Calculated properties

Al$_{2}$CoSe$_{4}$ (No. 112)
functional: r²SCAN+rVV10
conventional cell volume (Z = 2): 326.2 Å³

Tl3Ce2PrS6 (C2/m)
functional: r²SCAN+rVV10
conventional cell volume: 674.9 Å³
number of formula units Z: 2

MgN$_{2}$Ta (No. 141)
functional: r²SCAN
conventional cell volume: 162.6 Å³
number of atoms in the cell: 16
volume per atom: 10.16 Å³

MgCoO2 (P3m1)
functional: PBEsol
conventional cell volume: 46.43 Å³
number of atoms in the cell: 4

SiSn (No. 221)
functional: PET-OMat-S (machine-learned potential)
conventional cell volume: 43.05 Å³
number of formula units Z: 1

Se (No. 166)
functional: LDA
conventional cell volume (hexagonal axes): 142.1 Å³
number of atoms in the cell: 6

AuNi$_{9}$Sn$_{2}$ (No. 123)
functional: r²SCAN
remark: doubtful
conventional cell volume (Z = 1): 149.8 Å³

Be$_{2}$Se$_{3}$Zn (No. 9)
functional: OFR2
conventional cell volume: 448.6 Å³
number of atoms in the cell: 24

HfN$_{3}$Zr$_{2}$ (No. 187)
functional: HSE06
conventional cell volume (Z = 2): 141.3 Å³
volume per atom: 11.78 Å³

ordered Ga$_{0.25}$In$_{0.75}$N (No. 12)
functional: SevenNet-l3i5 (machine-learned potential)
conventional cell volume (16 atoms): 196.2 Å³

RbNaIn2Te4 (R-3m)
functional: r²SCAN+rVV10
conventional cell volume (hexagonal axes): 779.3 Å³
number of atoms in the cell: 24

CoMoNbTi (No. 44)
functional: PBEsol
conventional cell volume (8 atoms): 117.2 Å³

CoO$_{8}$S$_{2}$Sr (No. 148)
functional: r²SCAN+U
conventional cell volume (hexagonal axes, 36 atoms): 423.0 Å³

MoO$_{4}$Sr (No. 141)
functional: r²SCAN
conventional cell volume: 402.2 Å³
number of formula units Z: 4
volume per atom: 16.76 Å³

Ca2CoNi2Ge2 (Pmma)
functional: PBE
conventional cell volume: 253.0 Å³
number of atoms in the cell: 14

Ca$_{2}$O$_{4}$Sn (No. 55)
functional: rigid-ion Morse (force field)
conventional cell volume: 184.3 Å³
number of atoms in the cell: 14
volume per atom: 13.16 Å³

CaCl$_{6}$In$_{2}$ (No. 15)
functional: r²SCAN+rVV10
conventional cell volume: 1161 Å³
number of formula units Z: 4

AuCu$_{3}$ (No. 166)
functional: MACE-MPA-0 (machine-learned potential)
conventional cell volume (hexagonal axes, Z = 3): 163.2 Å³

LaYAl2 (Fm-3m)
functional: MS0
conventional cell volume (16 atoms): 400.0 Å³
volume per atom: 25.00 Å³

Co$_{4}$Ge$_{4}$TiZr$_{3}$ (No. 6)
functional: r²SCAN
conventional cell volume: 179.1 Å³
number of atoms in the cell: 12
volume per atom: 14.92 Å³

HfTaB4 (Immm)
functional: PBEsol
conventional cell volume: 112.1 Å³
number of formula units Z: 2
volume per atom: 9.340 Å³

Al$_{3}$As$_{2}$GaN$_{2}$ (No. 35)
functional: r²SCAN
conventional cell volume: 253.6 Å³
number of formula units Z: 2
volume per atom: 15.85 Å³

NbV3O8 (Cm)
functional: r²SCAN
conventional cell volume (Z = 2): 288.7 Å³
volume per atom: 12.03 Å³

AlCdCuHgSe$_{4}$ (No. 82)
functional: PBEsol
conventional cell volume: 393.9 Å³
number of atoms in the cell: 16

AuZr$_{2}$ (No. 12)
functional: r²SCAN
conventional cell volume (12 atoms): 252.4 Å³

Cd$_{4}$O$_{5}$Sn (No. 139)
functional: MACE-MPA-0 (machine-learned potential)
conventional cell volume: 284.8 Å³
number of atoms in the cell: 20

ZnRhF6 (R-3)
functional: r²SCAN
conventional cell volume (hexagonal axes): 293.3 Å³
number of formula units Z: 3

Ga$_{4}$Hf$_{2}$Zr (No. 139)
functional: r²SCAN
conventional cell volume (Z = 2): 256.5 Å³

Co$_{4}$Ga$_{2}$ScTa (No. 187)
functional: PBEsol
conventional cell volume (Z = 1): 106.9 Å³

O$_{2}$Pd (No. 136)
functional: PBE
conventional cell volume: 66.54 Å³
number of formula units Z: 2

BaGe$_{3}$Hf$_{4}$O$_{16}$Rb$_{2}$ (No. 8)
functional: r²SCANh
conventional cell volume: 1071 Å³
number of atoms in the cell: 52
volume per atom: 20.59 Å³

Zr3Al3C5 (P63/mmc)
functional: r²SCAN
conventional cell volume: 268.2 Å³
number of formula units Z: 2